BaGeF6 (R-3m), holes / HSE06 with spin–orbit coupling / peak thermoelectric power factor per relaxation time at room temperature: 8.6 ×10¹⁰ W/(m K² s) / peak thermoelectric power factor per relaxation time at 600 K: 19 ×10¹⁰ W/(m K² s) / peak thermoelectric power factor per relaxation time at 900 K: 23 ×10¹⁰ W/(m K² s)
KBe2(BO3)F2 (R-3c), electrons / r²SCAN with spin–orbit coupling / peak thermoelectric power factor per relaxation time at room temperature: 3.2 ×10¹⁰ W/(m K² s) / peak thermoelectric power factor per relaxation time at 600 K: 9.6 ×10¹⁰ W/(m K² s) / peak thermoelectric power factor per relaxation time at 900 K: 18 ×10¹⁰ W/(m K² s)
CoZrP (Pnma, orthorhombic), electron transport / r²SCAN with spin–orbit coupling (remark: The undoped crystal's own electrons and holes change the coefficient by 10 μV/K or more up to 10²⁰ per cm³ at 300 K, up to 10²¹ at 600 K and up to 10²¹ at 900 K, and the second set's often at heavier doping and lower temperature too. Those values hang on the overlap, and on giving electrons and holes the same relaxation time. r2SCAN can close a real gap. HSE06 gives these bands no gap) / peak thermoelectric power factor per relaxation time at room temperature: 3.3 ×10¹⁰ W/(m K² s) / peak thermoelectric power factor per relaxation time at 600 K: 12 ×10¹⁰ W/(m K² s) / peak thermoelectric power factor per relaxation time at 900 K: 14 ×10¹⁰ W/(m K² s)
beta-TaON (P21/c), electrons / HSE06 with spin–orbit coupling / peak thermoelectric power factor per relaxation time at room temperature: 5.5 ×10¹⁰ W/(m K² s) / peak thermoelectric power factor per relaxation time at 600 K: 18 ×10¹⁰ W/(m K² s) / peak thermoelectric power factor per relaxation time at 900 K: 34 ×10¹⁰ W/(m K² s)